{"compound": "KLi2SbSe4", "space_group": "I-42m", "method": "DFT (LDA)", "electron effective mass [m_e]": 0.55}
{"compound": "Tl2(IO3)3", "space_group": "P-1", "system": "N on O's site, site 2i at 0.47 0.62 0.81, in equilibrium with the phases into which the crystal would decompose", "method": "r2SCAN with HSE06 band edges", "remark": "further charges may be stable", "formation energy with Fermi level in mid gap [eV]": 4.95}
{"compound": "rutile SnO2", "space_group": "P42/mnm", "system": "at 600 K", "method": "DFT (r2SCAN)", "lattice thermal conductivity [W/(m K)]": 20, "isotopically pure lattice thermal conductivity [W/(m K)]": 20, "lattice thermal conductivity in 100 nm grains [W/(m K)]": 13, "lattice thermal diffusivity [mm²/s]": 6.3, "isochoric heat capacity [MJ/(m³ K)]": 3.14, "heat capacity weighted anharmonic linewidth percent of frequency": 1.7}
{"compound": "CsRbAu2Se2", "space_group": "No. 38", "method": "r2SCAN+SOC", "valence spin splitting [meV]": 0.00, "conduction spin splitting [meV]": 17}
{"compound": "Cs2KCrF6", "space_group": "Fm-3m", "method": "r2SCAN+U", "mean spins with what they induce (Cr) [μB]": 3}
{"compound": "CuAlSiO4", "space_group": "Imma", "method": "hybrid DFT (HSE06)", "computed smallest direct gap [eV]": 2.241}
{"compound": "NixZn1−xCO3 (x = 0.75)", "space_group": "No. 167", "system": "random substitutional alloy", "method": "r2SCAN+U", "volume [Å³/atom]": 9.1}
{"compound": "Ba4PdSe3", "space_group": "No. 221", "method": "r2SCAN+rVV10", "volume [Å³/atom]": 35.5}
{"compound": "VO2(M1)", "space_group": "P21/c", "system": "O migration by the vacancy mechanism, charge: -2, path: the easiest that leads in all three directions", "method": "r2SCAN+U on a learned potential's paths", "migration barrier in all three directions [eV]": 0.64}
{"compound": "doubly ordered perovskite NaHoNiWO6", "system": "at 600 K", "method": "r2SCAN+U", "lattice thermal conductivity within one 100 nm grain (a) [W/(m K)]": 2.0, "lattice thermal conductivity within one 100 nm grain (b) [W/(m K)]": 2.2, "lattice thermal conductivity within one 100 nm grain (c) [W/(m K)]": 1.6}
{"compound": "MoFe4Ir15", "space_group": "P4/mmm", "method": "DFT (r2SCAN)", "volume [Å³/atom]": 13.9}
{"compound": "Cs2TlRuI6", "space_group": "No. 148", "method": "r2SCAN+rVV10", "formation energy [eV/atom]": -0.89}
{"compound": "KBaB5O9", "space_group": "No. 14", "method": "DFT (r2SCAN)", "remark": "without LO-TO splitting", "highest zone-center phonon [cm-1]": 1490}
{"compound": "CaYCuTeSe2", "space_group": "No. 63", "system": "Mg at the Y position", "method": "hybrid DFT (HSE06)", "transition level above valence band (0/-1) [eV]": 0.03, "transition level below conduction band (0/-1) [eV]": 1.44}
{"compound": "WRu3", "space_group": "No. 59", "method": "DFT (r2SCAN)", "rms displacement along one axis at 0 K (W) [Å]": 0.028, "rms displacement along one axis at 0 K (Ru) [Å]": 0.031}
{"compound": "tetragonal barium plumbate", "space_group": "No. 140", "method": "rev-vdW-DF2", "highest zone-centre vibration of the computed cell [cm⁻¹]": 599.8}
{"compound": "In3SiF7", "space_group": "No. 8", "method": "r2SCAN+rVV10 shifted to the HSE06 gap", "refractive index at 589 nm (at 50° from a)": 2.01, "refractive index at 589 nm (along b)": 2.16, "refractive index at 589 nm (at 24° from c)": 2.20}
{"compound": "SrCaMg4", "space_group": "No. 216", "method": "DFT (r2SCAN)", "formation energy [eV/atom]": -0.11}
{"compound": "C20H28Cu3N4O16", "space_group": "No. 2", "method": "r2SCAN+rVV10", "mean Bader charge (N) [e]": -1.23, "mean Bader charge (H) [e]": 0.28, "mean Bader charge (Cu) [e]": 1.22, "mean Bader charge (C) [e]": 0.65, "mean Bader charge (O) [e]": -1.23}
{"compound": "Y4Pd15Sb", "space_group": "No. 123", "method": "DFT (r2SCAN)", "unscreened plasma energy of free electrons [eV]": 3.37, "least unscreened plasma energy over polarisations [eV]": 2.88, "lowest plasmon [eV]": 9.52, "sunlight absorbed by an opaque piece [%]": 48, "daylight through a 10 nm film [%]": 22, "width of hyperbolic range [eV]": 0.00}
{"compound": "Rb2NaNpS4", "space_group": "P2/m", "method": "r2SCAN+rVV10", "electron density of states mass [m_e]": 8.0, "effective density of conduction states at 300 K [per cm³]": 5.7e+20, "distance to the next conduction band of its spin [eV]": 0.00, "hole mass [m_e]": 3.5, "hole density of states mass [m_e]": 5.9, "effective density of valence states at 300 K [per cm³]": 3.6e+20}
{"compound": "LaBiSb", "space_group": "No. 64", "method": "r2SCAN+rVV10", "mean interband ε2 from 800 to 2500 nm": 18}
{"compound": "Sc6PtSe2", "space_group": "No. 189", "method": "DFT (r2SCAN)", "wavelength (dip in reflectance) [nm]": 460, "reflectance (dip in reflectance) [%]": 36}
{"compound": "AgIn3P2Te2", "space_group": "No. 115", "method": "DFT (r2SCAN)", "formation energy [eV/atom]": -0.35}
{"compound": "a-Ge0.69Nb0.26Ti0.05O2.13", "method": "DFT (r2SCAN)", "remark": "a learned potential made the glass", "static dielectric constant": 9.747}
{"compound": "alpha-quartz germanium oxide", "space_group": "No. 152", "system": "vacancy–H complex (V(Ge)–H(i))", "method": "PBE0", "remark": "v_Ge–H_i(-3) may not be converged; v_Ge–H_i can rearrange into a lower defect; v_Ge(-4) may not be converged; v_Ge can rearrange into a lower defect", "binding energy (positive if they attract) (v_Ge(-4) + H_i(+1) → v_Ge–H_i(-3)) [eV]": 4.11}
{"compound": "Lu8Y7GaO24(11-20) surface", "space_group": "No. 164", "method": "DFT (r2SCAN)", "surface energy [J/m2]": 1.22}
{"compound": "Y2W4Ni3C3", "space_group": "C2/c", "method": "DFT (r2SCAN)", "states at Fermi level with spin-orbit coupling [per eV per atom]": 0.59, "cohesive energy with spin-orbit coupling [eV/atom]": 6.45}
{"compound": "Ca11InSb9", "space_group": "No. 45", "method": "r2SCAN+rVV10", "energy above hull [meV/atom]": 0.0, "cohesive energy [eV/atom]": 3.66, "density [g/cm³]": 4.43, "formation energy with spin-orbit coupling [eV/atom]": -1.172, "measured": "density 4.38 g/cm³ (orthorhombic, X-ray density)"}
{"compound": "HfTiZn2", "space_group": "No. 225", "method": "DFT (r2SCAN)", "magnetic moment [μB/atom]": 0.00}
{"compound": "K2Co3(SO4)3(OH)2·2H2O", "space_group": "No. 36", "method": "r2SCAN+U", "bulk over shear modulus": 1.89, "longitudinal sound speed [km/s]": 5.09, "transverse sound speed [km/s]": 2.83, "mean sound speed [km/s]": 3.16, "Debye temperature [K]": 423, "minimum lattice thermal conductivity [W/(m K)]": 1.2}
{"compound": "Ca4HfN4", "space_group": "No. 2", "method": "DFT (r2SCAN)", "electron Frohlich coupling": 1.13, "electron polaron binding [meV]": 70, "electron polaron mass [m_e]": 0.53, "hole Frohlich coupling": 2.76, "hole polaron binding [meV]": 176}